First-principles data

crystal  symmetry  theory  remark  result
CrRuCo4Al2  R-3m  SevenNet-0 (machine-learned potential)  -  cell volume V (hexagonal axes) 285.1 Å³; number of formula units Z 3; volume per atom 11.88 Å³
cubic LiMg₃  Fm-3m  DFT-PBEsol  doubtful  unit-cell volume 340.1 Å³; number of atoms in the cell 16; volume per atom 21.26 Å³
insoluble anhydrite (calcium sulphate)  -  SevenNet-0 (machine-learned potential)  -  unit cell volume 317.0 Å³; number of atoms in the cell 24; volume per atom 13.21 Å³
trigonal GeAs₄Te₇  P-3m1  vdW-DF3-opt2  -  cell volume (12 atoms) 331.0 Å³
hexagonal ZrNi₃Ge₂  P6₃/mmc  DFT-PBEsol  -  volume of the conventional unit cell (12 atoms) 162.9 Å³; volume per atom 13.57 Å³
rhombohedral Ti₄Ni₂P₅  R-3m  DFT (r2SCAN)  -  unit cell volume (hexagonal axes, Z = 3) 480.2 Å³
RhPt  Pm-3m  hybrid DFT (HSE06)  -  unit cell volume (Z = 1) 29.24 Å³
monoclinic lithium beryllium phosphate (LiBePO₄)  P2₁/c  DFT (r2SCAN)  -  unit cell volume 277.5 Å³; number of formula units Z 4
Zn(BF4)F  C2/c  r2SCAN+rVV10  -  cell volume 322.3 Å³; number of atoms in the cell 28
monoclinic Bi₂AsS₂  C2/m  DFT (r2SCAN)  -  volume of the unit cell 531.2 Å³; number of atoms in the cell 20
tetragonal Nd₂Mg₂Ru  I4/mmm  DFT-PBE  -  cell volume 256.4 Å³; number of atoms in the cell 10
Al3Sc2In2N7  I4/mmm  DFT-PBEsol  -  volume of the conventional unit cell 295.4 Å³; number of formula units Z 2
orthorhombic LiPuO₃  Pnma  DFT (r2SCAN)  -  unit cell volume 251.8 Å³; number of formula units Z 4
monoclinic PtP₂S₆  C2  r2SCAN+rVV10  -  unit cell volume 373.0 Å³; number of formula units Z 2
tetragonal Sr₂CaGaN₃  P4/mmm  SOGGA  -  conventional cell volume (7 atoms) 124.9 Å³
hexagonal La₂Th₃Al₃C  P6₃/mcm  r2SCAN+rVV10  -  volume of the conventional unit cell 473.9 Å³; number of formula units Z 2
monoclinic lanthanum disilicate (La₂Si₂O₇)  P2₁  DFT-PBEsol  -  cell volume (Z = 4) 498.6 Å³
orthorhombic vanadium monoselenide (VSe)  Cmcm  MACE-MPA-0 (machine-learned potential)  doubtful: it relaxed to a cell whose proportions differ from the given one's by over 8%  cell volume V 143.4 Å³; number of atoms in the cell 8
orthorhombic Ga₂PN  Pmc2₁  DFT-PBEsol  -  volume of the unit cell (8 atoms) 122.5 Å³
orthorhombic Ta₃AgAu₂Zn₆  Cmmm  rMS-RPBEl  -  unit cell volume (Z = 2) 375.6 Å³; volume per atom 15.65 Å³
hexagonal Cu₂SnSb  P-6m2  optB86b-vdW  -  cell volume V 77.01 Å³; number of atoms in the cell 4; volume per atom 19.25 Å³
tetragonal Hg₄SSeTe₂  I-4  MACE-MPA-0 (machine-learned potential)  -  unit cell volume 527.6 Å³; number of formula units Z 2
triclinic RbCu₂MoBr₈  P-1  r2SCAN+U+rVV10  -  unit cell volume 360.1 Å³; number of atoms in the cell 12
Ba2CaSnTe4  P2/m  SevenNet-l3i5 (machine-learned potential)  -  volume of the conventional unit cell (8 atoms) 309.1 Å³
orthorhombic gadolinium orthoferrite (GdFeO₃)  Pnma  DFT (r2SCAN)  -  unit cell volume 229.2 Å³; number of formula units Z 4
beta-thallium(I) orthovanadate  -  hybrid DFT (HSE06)  -  volume of the unit cell 330.9 Å³; number of atoms in the cell 16
tetragonal LaV₂Si₂C  P4/mmm  DFT (r2SCAN)  -  volume of the conventional unit cell 92.71 Å³; number of atoms in the cell 6
hexagonal U₂NiZnSn₂  P-6m2  DFT (r2SCAN)  doubtful  unit cell volume 121.5 Å³; number of atoms in the cell 6
cubic Ba₂PtHg  Fm-3m  DFT (r2SCAN)  -  unit cell volume (Z = 4) 502.1 Å³
orthorhombic Ca₃MnCuO₅  Imm2  DFT (r2SCAN)  -  unit-cell volume (20 atoms) 245.1 Å³; volume per atom 12.26 Å³
tetragonal HgHfPd  P4/nmm  hybrid DFT (HSE06)  -  cell volume (6 atoms) 116.2 Å³
indium(III) antimonide (InSb)  -  PET-OMat-S (machine-learned potential)  -  unit cell volume 291.9 Å³; number of atoms in the cell 8